crystal; experiment; theory; theoretical band gap [eV]
anatase-type ZrO2; ZrO2 (phase not stated): band gap = 5.8 eV (indirect); HSE06@PBE; 5.87